crystal, symmetry, case, theory, remark, surface energy per unit area [J m⁻²]
GaIn2PAs2 (010) surface, Cm, d_slab = 4.2 Å, revTPSS, doubtful: it includes the strain energy of another functional's geometry, 0.44
VNa3O4 (100) surface, I-42m, d_slab = 12.5 Å, PET-OMAD-S+D3(BJ) (machine-learned potential), -, 1.06
CuSrP (11-20) surface, P6_3/mmc, d_slab = 6.2 Å, r²SCAN, doubtful: it includes the strain energy of another functional's geometry, 1.06
SnO2 (0001) surface, P3_221, d_slab = 10.4 Å, GGA-PBE, doubtful: it includes the strain energy of another functional's geometry, 0.76
Cu2LuLa (331) surface, Fm-3m, -, r²SCAN, -, 1.10
ordered Mg0.75Zn0.25O (110) surface, P4/mmm, d_slab = 4.2 Å, PBE+D3(BJ), doubtful: it includes the strain energy of another functional's geometry, 1.25
LuNi2B2C, I4/mmm, "(110) surface, no spin", r²SCAN, -, 2.03
AcP (100) surface, Fm-3m, -, r²SCAN+rVV10, -, 0.76
ordered Hf0.5Ti0.5O2 (100) surface, I-4m2, d_slab = 7.8 Å, SevenNet-l3i5 (machine-learned potential), -, 0.69
CoMo (101) surface, P4/mmm, d_slab = 8.5 Å, AM05, doubtful: it includes the strain energy of another functional's geometry, 3.10
IrCoNiSi6, Imm2, "(100) surface, 5.7 Å film", CHGNet 0.3.0 (machine-learned potential), -, 0.88
Nb2TaZrN4 (11-20) surface, P3m1, d_slab = 7.5 Å, r²SCAN+D3(BJ)-ATM, doubtful: it includes the strain energy of another functional's geometry, 2.94
Ce2AsSe (001) surface, P4/mmm, -, r²SCAN+rVV10, -, 0.87
rock salt GeC (001) surface, Fm-3m, d_slab = 19.5 Å, r²SCAN, -, 0.78
BaScCu8, R3m, (0001) surface, r²SCAN, -, 0.73
Pb4SnS5, Immm, "(010) surface, 11.6 Å film", MACE-MPA-0 (machine-learned potential), -, 0.10